Calculated properties

At the r2SCAN level, BaTc$_2$F$_{11}$ (space group I4/mcm) shows an energy above hull of 17 meV/atom, a cohesive energy of 4.52 eV/atom and a density of 3.79 g/cm³. At the r2SCAN+rVV10 level, RbNaZrCl$_6$ (space group P$\bar{3}$1c) shows an energy above hull of 34 meV/atom, a cohesive energy of 3.99 eV/atom and a density of 2.45 g/cm³.